Simulation summary

[GGA-PBEsol] Al₂SrP₂ (P6₃/mmc): unit-cell volume (10 atoms) = 223.9 Å³